When La$_{2}$Mn$_{3}$IrSi$_{4}$ (P$\bar{4}$m2, #115) is calculated with r2SCAN, the Fermi-level density of states is 0.41 per eV per atom.

When Y4Mg3Ir (P4/mmm) is calculated with r2SCAN, the Fermi-level density of states is 0.80 per eV per atom.

We ran r2SCAN on Ca$_{3}$Rh$_{2}$Sb$_{3}$ (Cmcm, #63) and found that its Fermi-level density of states is 0.44 per eV per atom.

We ran r2SCAN on MgCu2Au8 (C2/m) and found that its Fermi-level density of states is 0.28 per eV per atom.

When Pt5GeAs (P4/mmm) is calculated with r2SCAN, the Fermi-level density of states is 0.59 per eV per atom.

When inverse Heusler Fe$_{2}$NiSi is calculated with r2SCAN, the Fermi-level density of states is 0.43 per eV per atom.

We ran r2SCAN on YMg2Au3 (P-3m1) and found that its Fermi-level density of states is 0.41 per eV per atom.

We ran r2SCAN on Pd$_{14}$AgAl (Amm2, #38) and found that its Fermi-level density of states is 1.10 per eV per atom.

When Sc2NiSi2 (P4/mbm) is calculated with r2SCAN, the Fermi-level density of states is 0.41 per eV per atom.

When Hf$_{2}$CrAl$_{3}$ (R$\bar{3}$m, #166) is calculated with r2SCAN, the Fermi-level density of states is 0.58 per eV per atom.

When Sr$_{2}$MgIn (P4/mmm, #123) is calculated with r2SCAN, the Fermi-level density of states is 0.45 per eV per atom.

We ran r2SCAN on TiPd4Pt (C2/m) and found that its Fermi-level density of states is 0.61 per eV per atom.

We ran r2SCAN on UPtSn (F$\bar{4}$3m, #216) and found that its Fermi-level density of states is 0.31 per eV per atom.

When Ba2Pd4InGa3 (P-4m2) is calculated with r2SCAN, the Fermi-level density of states is 0.54 per eV per atom.

When Zr3Zn5 (Cmmm) is calculated with r2SCAN, the Fermi-level density of states is 0.38 per eV per atom.

When LaY$_{2}$Co$_{9}$ (R$\bar{3}$m, #166) is calculated with r2SCAN, the Fermi-level density of states is 0.86 per eV per atom.